First-principles data

GeNi5P (space group No. 123) / r²SCAN (remark: metallic, and in good metals electrons carry most of the heat) / K/μ: 2.65 / vl: 6.16 km/s / transverse speed of sound: 3.09 km/s / vm: 3.46 km/s / Debye temperature θD: 460 K / minimum lattice thermal conductivity: 1.4 W/m·K
Ce2Cs3S6Th (space group No. 12) / HSE06 / calculated energy band gap: 0.0 eV
trigonal Se (space group No. 152), substitutional oxygen atom / r2SCAN+rVV10 with HSE06 band edges / (0/-) defect level above the top of the valence band: 1.02 eV / (0/-) defect level below the bottom of the conduction band: 0.55 eV / (-/2-) defect level above the top of the valence band: 1.27 eV / (-/2-) defect level below the bottom of the conduction band: 0.30 eV
Cl5Cs2OPa (space group No. 107) / r2SCAN+rVV10 / calculated energy band gap: 3.6 eV
In4Pd2SrY (space group No. 38) / r²SCAN / ε2^inter(3 eV): 12 / ε2^inter(5 eV): 5.5
CuAu(101) on LiF(001) (rock salt structure) / r2SCAN+rVV10 (remark: this method failed a lab check: a work of adhesion's change between two substrates) / interface separation energy: 0.39 J m⁻² / Wad (capped at 2γ_metal): 0.39 J m⁻² / wetting angle: 136 °
NbPd6Zn (space group No. 123) / r²SCAN / number of electrons in occupied 4d states per Nb atom: 3.9 / occupied Nb 4d band center relative to the Fermi level: -3.23 eV / number of electrons in occupied 4d states per Pd atom: 9.3 / occupied Pd 4d band center relative to the Fermi level: -2.94 eV / number of electrons in occupied 3d states per Zn atom: 10 / occupied Zn 3d band center relative to the Fermi level: -6.95 eV
ordered Ta0.5Nb0.5W0.5Mo0.5 (space group No. 99) / PBEsol+DMFT / largest long-lived d-shell local moment in the paramagnetic state: 0.055 Bohr magnetons / instantaneous d-shell moment (maximum over sites): 1.738 Bohr magnetons / quasiparticle mass enhancement 1/Z: 1.043
AuCu2GaTe4 (space group I-42m), neutral Au interstitial, 32-atom cell, from the pure elements / optPBE-vdW (remark: doubtful: it includes the strain energy of another functional's geometry) / formation energy: 0.7 eV
AlFNaO4P (space group No. 15) / r²SCAN / convex hull distance ΔE_hull: 0.0 meV atom⁻¹ / cohesive energy: 5.48 eV atom⁻¹ / mass density: 3.32 g/cm^3; vs measured: density 3.29 g/cm³ (lacroixite, monoclinic)
GdLaO2Te (space group No. 107) / r²SCAN / formation energy per atom: -3.2 eV atom⁻¹
FeCoGaSi (space group F-43m), neutral Ga-on-Fe antisite, 32-atom cell, from the pure elements / LDA (remark: doubtful: it includes the strain energy of another functional's geometry) / formation energy: 2.7 eV
LaSi2Zn3 (space group No. 12) / r²SCAN / resistivity × MFP, worst axis: 28.1 ×10⁻¹⁶ Ω m²
HfPd2Ag (space group P4/mmm) / r²SCAN / bulk elastic modulus: 158 GPa
Cs3Cr2Br9 (space group P63/mmc) / r2SCAN+U+rVV10 / density of states effective mass for electrons: 3.4 m0 / conduction-band effective DOS at 300 K: 1.6e+20 per cm³ / gap to the next-higher conduction band in the same spin channel: 0.00 eV / hole effective mass mp*: 3.6 m0 / density-of-states mass md* for holes: 2.8 m0 / effective DOS Nv (T = 300 K): 1.2e+20 per cm³
MgO5SnSr2 (space group No. 36) / r²SCAN / elastic tensor component C11: 216 GPa / elastic tensor component C12: 42.1 GPa / elastic tensor component C13: 27.2 GPa / elastic tensor component C22: 176 GPa / elastic tensor component C23: 61.5 GPa / elastic tensor component C33: 67.1 GPa